Calculated properties

Q: What does PET-OMat-S (machine-learned potential) give for Zr₂PtSi₂ [No. 127]?
A: The frequency of the lowest Γ-point optical mode (negative values denote imaginary frequencies) is 72.71 cm^-1.